DFT results

formula & space group & theory & result \\
\hline
Li₂Ti₆O₁₃ (lithium hexatitanate) & C2/m & r2SCAN meta-GGA & cell volume 520.0 Å³; number of atoms in the cell 42; volume per atom 12.38 Å³ \\
Ba2Sr2Zn3F14 & P3 & DFT (PBEsol) & cell volume (Z = 1) 299.0 Å³ \\
IrRu & P4/mmm & DFT (PBEsol) & cell volume 27.38 Å³; number of formula units Z 1 \\
Pd12Al3Cd & Im-3m & mBEEF & cell volume (32 atoms) 467.7 Å³ \\
B2 cobalt aluminide & - & EAM (force field) & cell volume 21.88 Å³; number of atoms in the cell 2 \\
trigonal rubidium hexafluorogermanate & - & r2SCAN meta-GGA & cell volume (9 atoms) 140.5 Å³ \\
GaCr₄Mo & F-43m & optPBE-vdW & cell volume 310.1 Å³; number of atoms in the cell 24; volume per atom 12.92 Å³ \\
MnNa₄OF₄ & Cm & r²SCAN+U & cell volume (40 atoms) 482.4 Å³ \\
Mn₂CuTlTe₄ & Ima2 & r²SCAN+rVV10 & cell volume 843.2 Å³; number of atoms in the cell 32 \\
Ca₃BSbO₃ & P6₃/mmc & DFT (PBEsol) & cell volume (16 atoms) 285.8 Å³ \\
BiAgO₂ & R-3m & PET-MAD-S 1.6+D3(BJ) (machine-learned potential) & cell volume (hexagonal axes, 12 atoms) 217.9 Å³ \\
Al₆Cu₆Gd & Immm & PBE+U & cell volume (Z = 2) 385.1 Å³ \\
Ni₃PdCo₃Fe & P4mm & EAM (force field) & cell volume (8 atoms) 93.16 Å³ \\
SnGa₄Ba₄Se₁₂ & P-42₁c & DFT (PBE) & cell volume (42 atoms) 1270 Å³ \\
Fe₂BaSe₄ & I4/m & r2SCAN meta-GGA & cell volume (14 atoms) 365.3 Å³ \\
TiHfSr₂O₆ & P4/mmm & CHGNet 0.3.0 (machine-learned potential) & cell volume 133.0 Å³; number of formula units Z 1 \\
Ge₈S₃Se₅ & P2/m & DFT-LDA & cell volume (16 atoms) 334.1 Å³ \\
TaOF₃ (tantalum oxytrifluoride) & Cmcm & r²SCAN+rVV10 & cell volume 255.6 Å³; number of formula units Z 4; volume per atom 12.78 Å³ \\
SnGeSi₂O₈ & P2/m & DFT (PBEsol) & cell volume 111.1 Å³; number of atoms in the cell 12 \\
SiO₂ (silicon dioxide) & P6₃22 & DFT (PBEsol) & cell volume (Z = 4) 190.7 Å³ \\
Cd₃Ti₅ & Cmmm & PET-OMat-S (machine-learned potential) & cell volume (Z = 2) 296.0 Å³ \\
Sn₂Ge₃Si₃ & Amm2 & DFT (PBEsol) & cell volume 390.6 Å³; number of formula units Z 2; volume per atom 24.41 Å³ \\
BaB₂S & P4/mmm & r²SCAN+rVV10 & cell volume 671.8 Å³; number of atoms in the cell 36 \\
In4SeS3 & P3m1 & DFT-LDA & cell volume (8 atoms) 204.6 Å³; volume per atom 25.57 Å³ \\
K2CuNbSe4 & Fddd & HSEsol & cell volume 1827 Å³; number of formula units Z 8; volume per atom 28.55 Å³ \\
Fe₂LiNaF₆ & Amm2 & DFT (PBEsol) & cell volume (20 atoms) 213.4 Å³ \\
Ni₃Pt₂Ge₂Si₃ & P3m1 & DFT (PBEsol) & cell volume 150.2 Å³; number of formula units Z 1 \\
BaMgBeAl2N4 & I4/m & r2SCAN meta-GGA & cell volume 847.4 Å³; number of atoms in the cell 72; volume per atom 11.77 Å³ \\
SrLaBiS & R3m & TM & cell volume (hexagonal axes) 380.0 Å³; number of atoms in the cell 12 \\
Y3Zr4Pd8 & I4/mmm & r2SCAN meta-GGA & cell volume (30 atoms) 584.4 Å³ \\
CuAuLaCa & F-43m & r²SCAN-L & cell volume 391.1 Å³; number of atoms in the cell 16 \\
stannite-type CoCu₂SiS₄ & - & r2SCAN meta-GGA & cell volume 281.3 Å³; number of atoms in the cell 16 \\